Computed values

According to r²SCAN, La3GdW6O23F (P1) (remark: the magnetic order is undecided) has a magnetization M of 0.2 μB/atom.